Computed values

Lu2AlNbO7 (space group Cm), biaxially strained by +0.8% in the (001) plane | HSE06@PBE | theoretical smallest direct gap 6.301 eV
CoPdF6 (space group R-3) | hybrid DFT (HSE06) | theoretical least direct gap 2.30 eV